According to PET-OMat-S (machine-learned potential), ScIn₂AlN₄ (R3̄m) has a volume of the conventional unit cell (hexagonal axes) of 276.3 Å³, a number of formula units Z of 3 and a volume per atom of 11.51 Å³.
According to r²SCAN, SrCa₂Hg (Cmcm) has a volume of the conventional unit cell of 609.4 Å³ and a number of atoms in the cell of 16.